Within DFT (r2SCAN), KTiS2 (R-3m) is found to have a d(log moment)/d(log volume) of 0.25 and a bulk modulus of 58.2 GPa. Within DFT (r2SCAN), trigonal TiCr$_{3}$Al$_{2}$C$_{2}$ (P3m1) is found to have a d(log moment)/d(log volume) of 2.63 and a bulk modulus of 153 GPa. hexagonal Ce$_{2}$Mn$_{3}$Cu$_{9}$As$_{7}$ (P-6) was studied in DFT (r2SCAN), where its d(log moment)/d(log volume) equals 0.33. tetragonal MnFePt$_{4}$Ga$_{2}$ (P4/mmm) was studied in DFT (r2SCAN), where its d(log moment)/d(log volume) equals 0.39 and its bulk modulus equals 200 GPa.